Computed values

r2SCAN meta-GGA gives orthorhombic Sr3Al2SnSi [No. 44] a volume of 30 Å^3/atom.